First-principles data

* Ti2VGe6 (C222, no. 21): DFT-r2SCAN N(E) within ~0.2 eV of E_F 0.376 states/eV per atom
* Ga2SnBi2 (I4/mmm, no. 139), (101) slab, 7.5 Å film: HISS (remark: doubtful) N(E) within ~0.2 eV of E_F 0.392 states/eV per atom
* CuClI (C2/m, no. 12): r2SCAN+D3(BJ) N(E) within ~0.2 eV of E_F 0.480 states/eV per atom
* Hf3Pd2Al3 (P-62m), on the lattice of Hf3Pd2In3: DFT-HSE06 N(E) within ~0.2 eV of E_F 0.448 states/eV per atom
* ScTaAg8 (P4/m): DFT-PBEsol N(E) within ~0.2 eV of E_F 0.337 states/eV per atom, G_VRH 48.28 GPa, modulus of elasticity (Hill average) 128.9 GPa, single-crystal elastic constant C11 174.4 GPa, single-crystal elastic constant C12 94.23 GPa, single-crystal elastic constant C13 117.5 GPa
* B2 CoGa, +3% biaxial strain in the (111) plane: DFT-PBEsol N(E) within ~0.2 eV of E_F 0.749 states/eV per atom, ⟨v_F⟩ 2.556 10⁵ m/s, E_strain 24.84 meV/atom, mean in-plane stress σ_∥ (positive = tensile) 10.94 GPa
* Po (Pm-3m, no. 221): DFT-PBEsol N(E) within ~0.2 eV of E_F 0.562 states/eV per atom, ⟨v_F⟩ 16.42 10⁵ m/s
* TiAl5 (Cm): DFT-r2SCAN N(E) within ~0.2 eV of E_F 0.474 states/eV per atom, ħω_p (directional average) 5.517 eV, product of resistivity and electron mean free path, averaged over directions 11.49 10⁻¹⁶ Ω m²